crystal, symmetry, theory, remark, result
monoclinic Na2SnF4, "C2/c, no. 15", r²SCAN, -, volume of the conventional unit cell 426.2 Å³; number of formula units Z 4
orthorhombic tin(II) oxide (SnO), "Cmc2_1, no. 36", rev-vdW-DF2, -, volume of the conventional unit cell (16 atoms) 287.2 Å³
HfZr3O8, P1, r²SCAN, -, volume of the conventional unit cell (12 atoms) 136.0 Å³; volume per atom 11.33 Å³
monoclinic VCo2PdSi2, "P2_1/m, no. 11", GGA-PBE, -, volume of the conventional unit cell (12 atoms) 148.2 Å³; volume per atom 12.35 Å³
hexagonal NbW4RuC6, "P-6m2, no. 187", GGA-PBEsol, -, volume of the conventional unit cell (12 atoms) 124.0 Å³
cubic beryllium arsenide (Be3As2), "Ia-3, no. 206", r²SCAN, -, volume of the conventional unit cell 1190 Å³; number of formula units Z 16
trigonal Mo4S3Se4Te, "P3m1, no. 156", GFN1-xTB (tight binding), doubtful: it relaxed to a cell whose proportions differ from the given one's by over 8%, volume of the conventional unit cell 229.3 Å³; number of formula units Z 1
orthorhombic Cu2SbTeSe2, "Imm2, no. 44", r²SCAN, -, volume of the conventional unit cell (12 atoms) 306.7 Å³
rhombohedral HgBe4S2Te3, "R3m, no. 160", MACE-MPA-0 (machine-learned potential), doubtful: it relaxed to a cell whose proportions differ from the given one's by over 8%, "volume of the conventional unit cell (hexagonal axes, 30 atoms) 643.0 Å³"
InGaAl2O6, R3, MACE-MPA-0 (machine-learned potential), -, volume of the conventional unit cell (hexagonal axes) 299.2 Å³; number of atoms in the cell 30; volume per atom 9.973 Å³
orthorhombic GaB2N3, "Cmc2_1, no. 36", HSE, -, volume of the conventional unit cell 175.9 Å³; number of atoms in the cell 24; volume per atom 7.330 Å³
rhombohedral CoCr2TiO6, "R3, no. 146", r²SCAN+U, -, "volume of the conventional unit cell (hexagonal axes, Z = 3) 300.3 Å³"
trigonal In6P3BiSb2, "P3m1, no. 156", HSE, -, volume of the conventional unit cell (Z = 1) 367.8 Å³
orthorhombic Na2N, "Immm, no. 71", rev-vdW-DF2, -, volume of the conventional unit cell 898.2 Å³; number of formula units Z 12; volume per atom 24.95 Å³
tetragonal zinc(II) iodide (ZnI2), "I-42d, no. 122", r²SCAN+rVV10, -, volume of the conventional unit cell (Z = 4) 433.1 Å³
NaAmPO4, P3m1, r²SCAN, -, volume of the conventional unit cell (14 atoms) 182.1 Å³
NaGaGeO4, I-4, MACE-MPA-0 (machine-learned potential), -, volume of the conventional unit cell 211.4 Å³; number of atoms in the cell 14
RuSiO6, P-1, r²SCAN+rVV10, -, volume of the conventional unit cell (64 atoms) 829.4 Å³
tetragonal Y2HfNbSi2, "P-4m2, no. 115", r²SCAN+D3(BJ)-ATM, -, volume of the conventional unit cell 128.5 Å³; number of formula units Z 1
tetragonal Rb3NbO4, "I-42m, no. 121", GGA-PBEsol, -, volume of the conventional unit cell 382.4 Å³; number of formula units Z 2
tetragonal tellurium(II) iodide (TeI2), "P4_2/mnm, no. 136", r²SCAN+D3(BJ), -, volume of the conventional unit cell 295.0 Å³; number of atoms in the cell 6
orthorhombic InGaS3, "Cmc2_1, no. 36", BEEF-vdW, -, volume of the conventional unit cell (20 atoms) 483.6 Å³
orthorhombic MnFePt2, "Cmmm, no. 65", r²SCAN, -, volume of the conventional unit cell (Z = 2) 114.4 Å³
tetragonal LaLuTi2O5S2, "I4mm, no. 107", r²SCAN, -, volume of the conventional unit cell (Z = 2) 337.0 Å³
tetragonal InAl2Sb3, "I-4m2, no. 119", GGA-PBEsol, -, volume of the conventional unit cell (Z = 2) 371.9 Å³
orthorhombic SrCuSn2, "Cmcm, no. 63", r²SCAN, -, volume of the conventional unit cell (16 atoms) 406.6 Å³
trigonal Cs2RbKRu2O8, "P-3m1, no. 164", r²SCAN, -, volume of the conventional unit cell 292.9 Å³; number of formula units Z 1
413 MAX phase AlTi4N3, -, optB88-vdW, -, volume of the conventional unit cell (16 atoms) 181.3 Å³
B2NP, R3m, PET-OMAD-S (machine-learned potential), -, volume of the conventional unit cell (hexagonal axes) 104.1 Å³; number of atoms in the cell 12
tetragonal V2MoNi, "P4/mmm, no. 123", HSE, -, volume of the conventional unit cell 51.82 Å³; number of formula units Z 1; volume per atom 12.96 Å³
cubic Ag3Ga, "Pm-3m, no. 221", HSE, -, volume of the conventional unit cell 69.31 Å³; number of atoms in the cell 4
cubic Zr3Al2N, "P4_132, no. 213", r²SCAN, -, volume of the conventional unit cell 402.7 Å³; number of formula units Z 4